DFT results

zinc-blende BeS in F-43m; DFT-r2SCAN; mass-specific heat capacity at 300 K: 0.890 J/g·K
γ-Ni2SiO4; r2SCAN+U; mass-specific heat capacity at 300 K: 0.584 J/g·K
BaGe4O9 in P321; DFT-r2SCAN; mass-specific heat capacity at 300 K: 0.441 J/g·K
Ca2SnO4 in Pbam; DFT-r2SCAN; mass-specific heat capacity at 300 K: 0.538 J/g·K
2H-CuScO2 in P63/mmc; DFT-r2SCAN; mass-specific heat capacity at 300 K: 0.561 J/g·K
jimboite (Mn3(BO3)2); r2SCAN+U; mass-specific heat capacity at 300 K: 0.670 J/g·K
ordered Ga1.5Al0.5O3 in R-3; DFT-r2SCAN; mass-specific heat capacity at 300 K: 0.546 J/g·K
Ba2Zr7O16 in R-3; DFT-r2SCAN; mass-specific heat capacity at 300 K: 0.425 J/g·K